Computed values

YNb2O6 (C2/m)
functional: r²SCAN+D3(BJ)
unit cell volume: 242.2 Å³
number of atoms in the cell: 18